Calculated properties

* WPd3Cu2 [P4/mmm]: EAM (force field) (remark: doubtful: it relaxed to a cell whose proportions differ from the given one's by over 8%) volume of the conventional unit cell 87.60 Å³, number of formula units Z 1
* LiGaTe2 [R3m]: DFT-PBEsol volume of the conventional unit cell (hexagonal axes, Z = 3) 347.8 Å³, volume per atom 28.98 Å³
* CsRbSnBrCl3I2 [C2]: DFT-PBEsol volume of the conventional unit cell 635.3 Å³, number of formula units Z 2
* Y2Bi2NCl [P3m1]: PBE+D3(BJ) volume of the conventional unit cell 288.9 Å³, number of atoms in the cell 12
* lanthanum ferrite (LaFeO3) [Pm-3m]: DFT-PBE volume of the conventional unit cell (5 atoms) 57.77 Å³
* Co4GeSi3 [R3]: MACE-MPA-0 (machine-learned potential) volume of the conventional unit cell (hexagonal axes) 267.2 Å³, number of formula units Z 3
* defect chalcopyrite HgAl2S4: DFT-PBEsol volume of the conventional unit cell (14 atoms) 309.8 Å³, volume per atom 22.13 Å³
* Sc2PdAl [Fm-3m]: DFT-r2SCAN volume of the conventional unit cell (Z = 4) 301.3 Å³, volume per atom 18.83 Å³